Computed values

## GeSi in C2/m
r2SCAN results
mean phonon frequency (Ge): 188 cm-1
mean phonon frequency (Si): 335 cm-1

## MgAgP in F-43m, carriers: electrons
HSE06 with spin-orbit coupling where it matters, over all directions results
mean electron mass: 0.09 m_e

## CuCdAlTe3 in Cm
r²SCAN+rVV10 with HSE06 band edges results
p type limit above valence band: -0.10 eV
n type limit below conduction band: 0.81 eV

## PdCu3 (100)/C-type Pr2O3 (100) contact
r²SCAN+rVV10 with HSE06 band edges results
remark: this method failed a lab check: a barrier's change between two metals on one substrate; 4f levels left out
electron barrier: 2.10 eV
hole barrier: 2.95 eV

## FeTi(PO4)2 in P21/m
HSE06 results
sizes of the largest moments within atomic spheres (Fe): 3.39 μB

## CoAg7 in I4/mmm, at the lattice parameters of CoPd7
r2SCAN results
lowest optical phonon at the zone centre (negative if imaginary): 102.8 cm⁻¹

## (110) Mg4Hg surface in I4/m
r2SCAN results
surface energy: 0.74 J/m2

## Rb3Ba2PaS6 in C2/m
r²SCAN+rVV10 results
electrons per atom (filled shells, Rb 4p): 6.0
band centre from the valence band top (filled shells, Rb 4p): -10.01 eV
electrons per atom (filled shells, Ba 5p): 6.0
band centre from the valence band top (filled shells, Ba 5p): -11.53 eV
electrons per atom (filled shells, Pa 6d): 2.8
electrons per atom (filled shells, Pa 5f): 1.6

## TiCrP in P-62m
r2SCAN results
thermal expansion at 300 K (a): 5.8 ppm/K
thermal expansion at 300 K (b): 5.8 ppm/K
thermal expansion at 300 K (c): 21.0 ppm/K

## sodium hexafluorozirconate (Na2ZrF6) in P-62m
HSE06+BSE results
binding energy of the lowest direct exciton: 2.556 eV
energy of the lowest bright exciton: 7.391 eV
refractive index at 589 nm with excitons: 1.620

## Sc3Pt3Al8 in C2/m
r2SCAN results
elastic constant (C11): 189 GPa
elastic constant (C12): 83.5 GPa
elastic constant (C13): 81.4 GPa
elastic constant (C22): 213 GPa
elastic constant (C23): 96.8 GPa
elastic constant (C33): 198 GPa

## Ca4PBiBr2 in P2/m
mBEEF results
volume: 31.0 Å³/atom

## Hf2Pd4ZnAl in P-3m1
r2SCAN results
states at the Fermi level: 0.58 per eV per atom

## tetragonal yttrium oxyfluoride, nitrogen substituting for oxygen
DD-RSH-CAM results
transition level above valence band (+3/+2): 2.68 eV
transition level below conduction band (+3/+2): 5.73 eV
transition level above valence band (0/-1): 3.63 eV
transition level below conduction band (0/-1): 4.78 eV

## RbAuBr2 in R-3m
r²SCAN with spin–orbit coupling results
valence spin splitting: 0.00 meV
valence spin splitting coefficient α: 0.00 eV Å
conduction spin splitting: 0.00 meV
conduction spin splitting coefficient α: 0.00 eV Å

## Ba3CrO5 in I4/mcm
r²SCAN+U results
shear modulus: 38.5 GPa
Young's modulus: 99.1 GPa
Poisson ratio: 0.29
density: 5.81 g/cm³
hydrostatic bulk modulus: 77.2 GPa
universal anisotropy index: 0.34